DFT results

orthorhombic NiSi [Pnma] / DFT (PBEsol) / unit cell volume: 94.55 Å³ / number of formula units Z: 4
KRhCl6 [R-3] / r2SCAN meta-GGA / volume of the unit cell (hexagonal axes, Z = 3): 573.7 Å³
PdSe2Br6 [P-1] / HSE06+D3 / volume of the conventional unit cell: 293.6 Å³ / number of atoms in the cell: 9 / volume per atom: 32.62 Å³
RuIr7 [Fm-3m] / GFN1-xTB (tight binding) / volume of the unit cell: 480.7 Å³ / number of formula units Z: 4
Li3Cu13 [Amm2] / r2SCAN meta-GGA / unit cell volume: 369.9 Å³ / number of atoms in the cell: 32 / volume per atom: 11.56 Å³
Ga7AlN5As3 [P3m1] / SOGGA / unit cell volume (16 atoms): 237.7 Å³
Mo2S3Te [Imm2] / PBE+D3(BJ) / volume of the conventional unit cell: 457.4 Å³ / number of atoms in the cell: 24 / volume per atom: 19.06 Å³
V5Si [Cmmm] / r2SCAN meta-GGA / cell volume (Z = 2): 156.2 Å³
Ti [P6/mmm] / EAM (force field) / unit cell volume (3 atoms): 54.32 Å³
rock salt HfC / AM05 / unit cell volume: 97.25 Å³ / number of atoms in the cell: 8 / volume per atom: 12.16 Å³
BaP [Immm] / AM05 / cell volume V (Z = 4): 274.8 Å³
Co25Si9 [P-3] / r2SCAN meta-GGA / volume of the conventional unit cell (Z = 1): 364.1 Å³